Computed values

[r2SCAN meta-GGA] As2 Au1 Sc6 Se3 (C2/m, monoclinic): single-crystal elastic constant C46 = -12.5 GPa
[r2SCAN+U] Co2Ti3W(PO4)6 (R3): single-crystal elastic constant C11 = 229 GPa, single-crystal elastic constant C12 = 115 GPa, single-crystal elastic constant C13 = 94.9 GPa, single-crystal elastic constant C33 = 173 GPa, single-crystal elastic constant C44 = 54.6 GPa, single-crystal elastic constant C14 = -5.3 GPa